{"compound": "InSbSe2Te", "space_group": "P3m1", "method": "vdW-DF3-opt2", "cell volume V (5 atoms) [Å³]": 141.0}